Calculated properties

Zr2InC MAX phase (space group P63/mmc) | r2SCAN | energy above the hull (EAH): 0.0 meV atom⁻¹ | E$_{coh}$: 6.18 eV atom⁻¹ | total DOS at the Fermi energy: 0.26 per eV per atom | bare linear specific-heat coefficient γ$_b$: 2.40 mJ/(mol K²) | density: 6.98 g/cm3; vs lab value: density = 7.1 g/cm³
SrMg4AgZn2 (space group R-3m) | r2SCAN | energy above the hull (EAH): 101 meV atom⁻¹ | E$_{coh}$: 1.89 eV atom⁻¹ | total DOS at the Fermi energy: 0.42 per eV per atom | bare linear specific-heat coefficient γ$_b$: 7.84 mJ/(mol K²) | density: 3.83 g/cm3
ordered In$_{0.2}$Ga$_{0.6}$Al$_{0.2}$ (space group #12) | r2SCAN | energy above the hull (EAH): 90 meV atom⁻¹ | E$_{coh}$: 2.81 eV atom⁻¹ | total DOS at the Fermi energy: 0.31 per eV per atom | bare linear specific-heat coefficient γ$_b$: 0.73 mJ/(mol K²) | density: 5.80 g/cm3
RhBaAsF (space group #129) | r2SCAN | energy above the hull (EAH): 0.0 meV atom⁻¹ | E$_{coh}$: 4.97 eV atom⁻¹ | total DOS at the Fermi energy: 0.32 per eV per atom | bare linear specific-heat coefficient γ$_b$: 3.00 mJ/(mol K²) | density: 6.71 g/cm3
Bi$_2$Eu$_2$Ba$_2$O (space group #139) | r2SCAN+rVV10 | energy above the hull (EAH): 0.0 meV atom⁻¹ | E$_{coh}$: 4.24 eV atom⁻¹ | total DOS at the Fermi energy: 0.07 per eV per atom | bare linear specific-heat coefficient γ$_b$: 1.12 mJ/(mol K²) | density: 7.38 g/cm3 | heat of formation with spin-orbit effects included: -1.775 eV atom⁻¹
In$_2$ScY (space group #65) | r2SCAN | energy above the hull (EAH): 34 meV atom⁻¹ | E$_{coh}$: 3.79 eV atom⁻¹ | total DOS at the Fermi energy: 0.54 per eV per atom | bare linear specific-heat coefficient γ$_b$: 5.08 mJ/(mol K²) | density: 6.18 g/cm3
Ga$_8$Cu$_2$Pd (space group #12) | r2SCAN | energy above the hull (EAH): 98 meV atom⁻¹ | E$_{coh}$: 3.23 eV atom⁻¹ | total DOS at the Fermi energy: 0.33 per eV per atom | bare linear specific-heat coefficient γ$_b$: 8.6 mJ/(mol K²) | density: 7.38 g/cm3
SnPd$_3$Mg$_2$ (space group #65) | r2SCAN | energy above the hull (EAH): 34 meV atom⁻¹ | E$_{coh}$: 3.82 eV atom⁻¹ | total DOS at the Fermi energy: 0.34 per eV per atom | bare linear specific-heat coefficient γ$_b$: 4.74 mJ/(mol K²) | density: 8.17 g/cm3 | heat of formation with spin-orbit effects included: -0.655 eV atom⁻¹
PtMg$_2$Sr$_2$ (space group #15) | r2SCAN | energy above the hull (EAH): 91 meV atom⁻¹ | E$_{coh}$: 2.97 eV atom⁻¹ | total DOS at the Fermi energy: 0.62 per eV per atom | bare linear specific-heat coefficient γ$_b$: 7.30 mJ/(mol K²) | density: 4.71 g/cm3 | heat of formation with spin-orbit effects included: -0.413 eV atom⁻¹
Ag$_3$GeBr$_2$F$_6$ (space group #12) | r2SCAN | energy above the hull (EAH): 5 meV atom⁻¹ | E$_{coh}$: 3.32 eV atom⁻¹ | total DOS at the Fermi energy: 0.42 per eV per atom | bare linear specific-heat coefficient γ$_b$: 12.0 mJ/(mol K²) | density: 5.53 g/cm3
ZnRh$_5$Fe$_2$ (space group #139) | r2SCAN | energy above the hull (EAH): 124 meV atom⁻¹ | E$_{coh}$: 4.90 eV atom⁻¹ | total DOS at the Fermi energy: 0.69 per eV per atom | bare linear specific-heat coefficient γ$_b$: 13.04 mJ/(mol K²) | density: 10.69 g/cm3
CuCo$_4$Ti$_3$ (space group #166) | r2SCAN | energy above the hull (EAH): 29 meV atom⁻¹ | E$_{coh}$: 4.88 eV atom⁻¹ | total DOS at the Fermi energy: 0.43 per eV per atom | bare linear specific-heat coefficient γ$_b$: 8.08 mJ/(mol K²) | density: 7.35 g/cm3